Compound & Symmetry & Functional & Result \\
\hline
KSe2Br4 & P1, no. 1 & r2SCAN+rVV10 & nearest neighbours (Se–Se) 2.25 Å; nearest neighbours (Se–Br) 2.41 Å; nearest neighbours (K–Br) 3.14 Å \\
AlCaGe & P63/mmc, no. 194 & r2SCAN & nearest neighbours (Al–Ge) 2.52 Å; nearest neighbours (Ca–Al) 3.02 Å; nearest neighbours (Ca–Ge) 3.14 Å \\
SrRa2Cl6 & Immm, no. 71 & r2SCAN+rVV10 & nearest neighbours (Sr–Cl) 3.03 Å; nearest neighbours (Ra–Cl) 3.21 Å \\
IrRhHfY & F-43m, no. 216 & r2SCAN & nearest neighbours (Hf–Rh) 2.89 Å; nearest neighbours (Y–Ir) 2.89 Å; nearest neighbours (Y–Rh) 2.89 Å \\
β-BaHfP2O8 & - & r2SCAN & nearest neighbours (P–O) 1.50 Å; nearest neighbours (Hf–O) 2.05 Å; nearest neighbours (Ba–O) 2.95 Å \\
CuNi & Pmmn, no. 59 & r2SCAN & nearest neighbours (Ni–Ni) 2.45 Å; nearest neighbours (Ni–Cu) 2.46 Å \\
YMg2Au & F-43m & r2SCAN & nearest neighbours (Mg–Mg) 3.03 Å; nearest neighbours (Y–Au) 3.03 Å; nearest neighbours (Y–Mg) 3.03 Å \\
Ir6VTi5 & Immm, no. 71 & r2SCAN & nearest neighbours (Ti–Ir) 2.58 Å; nearest neighbours (Ti–V) 2.72 Å \\
UPa3Na4N8 & R-3m, no. 166 & r2SCAN & nearest neighbours (U–N) 2.28 Å; nearest neighbours (Pa–N) 2.30 Å; nearest neighbours (Na–N) 2.71 Å \\
Sn3AlPd4Sr2 & P-4m2, no. 115 & r2SCAN & nearest neighbours (Pd–Al) 2.64 Å; nearest neighbours (Pd–Sn) 2.64 Å; nearest neighbours (Sr–Sn) 3.48 Å \\
Cu2RhY2 & C2/m, no. 12 & r2SCAN & nearest neighbours (Cu–Cu) 2.49 Å; nearest neighbours (Rh–Cu) 2.52 Å; nearest neighbours (Y–Rh) 2.86 Å; nearest neighbours (Y–Cu) 2.89 Å \\
C16H28CuN4O14 & P-1 & r2SCAN+rVV10 & nearest neighbours (Cu–O) 1.96 Å \\
Sr3SF3 & R-3, no. 148 & r2SCAN & nearest neighbours (Sr–F) 2.49 Å; nearest neighbours (Sr–S) 2.99 Å \\
Sr2VO9P2 & Cc, no. 9 & r2SCAN+U & nearest neighbours (P–O) 1.52 Å; nearest neighbours (V–O) 1.66 Å; nearest neighbours (Sr–O) 2.50 Å \\
Co7Ba6F26 & Cm, no. 8 & r2SCAN+U & nearest neighbours (Co–F) 1.96 Å; nearest neighbours (Ba–F) 2.59 Å \\
SOCl2 & P21/c & r2SCAN+rVV10 & nearest neighbours (S–O) 1.45 Å; nearest neighbours (S–Cl) 2.09 Å \\
BaLu6Ge7O24 & P21/m & r2SCAN & nearest neighbours (Ge–O) 1.73 Å; nearest neighbours (Lu–O) 2.15 Å; nearest neighbours (Ba–O) 2.67 Å \\
SnYCsI6 & P312, no. 149 & r2SCAN+rVV10 & nearest neighbours (Y–I) 3.03 Å; nearest neighbours (Sn–I) 3.16 Å; nearest neighbours (Cs–I) 3.75 Å \\
YCsSe4 & P4/nbm, no. 125 & r2SCAN+rVV10 & nearest neighbours (Se–Se) 2.40 Å; nearest neighbours (Y–Se) 2.97 Å; nearest neighbours (Cs–Se) 3.68 Å \\
RhYF7 & P21/c, no. 14 & r2SCAN & nearest neighbours (Rh–F) 1.89 Å; nearest neighbours (Y–F) 2.16 Å \\
InCs2Br5 & I4mm, no. 107 & r2SCAN+rVV10 & nearest neighbours (In–Br) 2.53 Å; nearest neighbours (Cs–Br) 3.76 Å \\
Ba2Au4Zn3In & P-4m2 & r2SCAN & nearest neighbours (Au–Zn) 2.62 Å; nearest neighbours (Au–In) 2.76 Å; nearest neighbours (Ba–Au) 3.43 Å \\
FeAgNaCl4 & I212121, no. 24 & r2SCAN+U & nearest neighbours (Fe–Cl) 2.34 Å; nearest neighbours (Ag–Cl) 2.72 Å; nearest neighbours (Na–Cl) 2.77 Å \\
ZnRh6Fe5 & Immm, no. 71 & r2SCAN & nearest neighbours (Fe–Rh) 2.58 Å; nearest neighbours (Rh–Zn) 2.60 Å \\